When Sc6BiSb3Te2 in #5 is calculated with PET-OMat-S (machine-learned potential), the cell volume (Z = 2) is 621.0 Å³ and the volume per atom is 25.87 Å³. When Sn2Ge3Se2Te3 in #8 is calculated with DFT-PBEsol, the cell volume is 532.5 Å³, the number of formula units Z is 2 and the volume per atom is 26.62 Å³. We ran DFT (r2SCAN) on the potassium vanadium oxide K3VO4 in #121 and found that its cell volume is 321.6 Å³, its number of atoms in the cell is 16 and its volume per atom is 20.10 Å³. We ran HSE12s on intermetallic CoCu2In2 in #156 (remark: doubtful) and found that its cell volume is 88.33 Å³ and its number of atoms in the cell is 5.